Simulation summary

At the AM05+U level, orthorhombic MnCu₂SiS₄ in Pmn2₁ (remark: other calculations of this phase find no net moment) shows a magnetic moment of 5.00 μB/formula unit. According to DFT-r2SCAN, Co3Ga2Ge2 in R3m has a magnetic moment of 0.00 μB/formula unit. According to DFT (LDA), monoclinic Y₈C₃I₉ in C2/m has a magnetic moment of 0.00 μB/formula unit. According to DFT-r2SCAN, monoclinic calcium pyrotantalate in P2₁ has a magnetic moment of 0.00 μB/formula unit. According to DFT-r2SCAN, orthorhombic Fe-Pb compound FePb₂ in Fmmm has a magnetic moment of 0.00 μB/formula unit. According to DFT-r2SCAN, monoclinic Tl₂Ca₂HfTa₂O₁₀ in P2₁/c has a magnetic moment of 0.00 μB/formula unit. At the r2SCAN+rVV10 level, Li2ZnGa in F-43m shows a magnetic moment of 0.00 μB/formula unit. According to r2SCANh, AlSbTe in Pm has a magnetic moment of 0.00 μB/formula unit. At the r2SCAN+rVV10 level, monoclinic Ba₅PdI₄ (barium palladium iodide) in C2/m shows a magnetic moment of 0.00 μB/formula unit. According to r2SCAN+U, orthorhombic LiMn₂InO₄ (lithium manganese indium oxide) in Cmmm has a magnetic moment of 0.00 μB/formula unit. According to r2SCAN+U, monoclinic KMn₃O₆ (potassium manganese oxide) in C2/c (remark: the magnetic order is undecided) has a magnetic moment of 10.0 μB/formula unit. At the r2SCAN+rVV10 level, α-SnSe in Pnma shows a magnetic moment of 0.00 μB/formula unit. At the r2SCAN+U level, orthorhombic CaMgFe₂Ti₄O₁₂ in Immm (remark: the magnetic order is undecided) shows a magnetic moment of 8.0 μB/formula unit. At the AM05+U level, cubic holmium nitride in Fm3̄m (remark: not the ground state) shows a magnetic moment of 4.00 μB/formula unit. According to DFT-PBE, cubic MgCr₂Se₄ (magnesium chromium selenide) in Fd3̄m has a magnetic moment of 6.00 μB/formula unit. According to DFT-r2SCAN, trigonal LiLaNH in P3m1 has a magnetic moment of 0.00 μB/formula unit. According to r2SCAN+U+rVV10, triclinic ScTi₄Cl₁₀ (scandium titanium chloride) in P1 has a magnetic moment of 0.00 μB/formula unit. At the HSE06+D3 level, trigonal Ge₃TeSe₂ in P3m1 shows a magnetic moment of 0.00 μB/formula unit. At the r2SCAN+U level, orthorhombic PdGe₇V₈O₃₂ in Fmm2 shows a magnetic moment of 0.00 μB/formula unit. According to DFT-r2SCAN, orthorhombic rhodium(III) oxide in Pbcn has a magnetic moment of 0.00 μB/formula unit. According to DFT-r2SCAN, tetragonal Lu₂RuAl₄Ge₂ (lutetium ruthenium aluminum germanide) in I4/mmm has a magnetic moment of 0.00 μB/formula unit. According to DFT-r2SCAN, orthorhombic Ta-Nb-Co-Ni compound TaNb₂Co₈Ni in Pmm2 (remark: another spin order may be lower) has a magnetic moment of 4.56 μB/formula unit. According to DFT-HSE06, Li3TaO4 in P63mc has a magnetic moment of 0.00 μB/formula unit. According to DFT-r2SCAN, Np2O(PO4)2 in Cmce has a magnetic moment of 6.00 μB/formula unit. According to DFT-r2SCAN, hexagonal Ba₃SiSe₅ in P6₃mc has a magnetic moment of 0.00 μB/formula unit. According to DFT-r2SCAN, trigonal lithium hexafluorosilicate in P312 has a magnetic moment of 0.00 μB/formula unit. According to DFT-r2SCAN, orthorhombic hexavanadium tridecaoxide in Fmmm (remark: the magnetic order is undecided) has a magnetic moment of 0.00 μB/formula unit. At the r2SCAN+rVV10 level, CsNa2TlSiO4 in Ima2 shows a magnetic moment of 0.00 μB/formula unit. At the r2SCAN+rVV10 level, trigonal Mo₂Se₅ (molybdenum selenide) in P3 shows a magnetic moment of 0.00 μB/formula unit. At the r2SCAN+rVV10 level, CaHg2Se3 in Imm2 shows a magnetic moment of 0.00 μB/formula unit. At the DFT-PBE level, trigonal CdCu₂O₃ (cadmium copper oxide) in P3m1 (remark: another spin order may be lower) shows a magnetic moment of 1.19 μB/formula unit. At the BLYP level, thiospinel CuV₂S₄ (remark: in its own antiferromagnetic order) shows a magnetic moment of 0.00 μB/formula unit.